{"formula": "CuBe2GaTe4", "sg": "I-42m", "xc": "r2SCAN+rVV10", "energy separation between the two highest valence bands [eV]": 0.00}